DFT results

CuSnO2 in Imma; HSEsol (remark: not the ground state); magnetic moment per atom: 0.25 μ_B/atom